Th2N2Se in P-3m1, temp. 600 K by r²SCAN -> 50% thermal conductivity accumulation frequency at 100 nm grain size 81 cm⁻¹, 90% thermal conductivity accumulation frequency at 100 nm grain size 150 cm⁻¹
LaNi2Cu in R-3m by r²SCAN -> mean Bader basin volume V_Bader of La 19.8 Å^3, mean Bader basin volume V_Bader of Ni 14.3 Å^3, mean Bader basin volume V_Bader of Cu 13.6 Å^3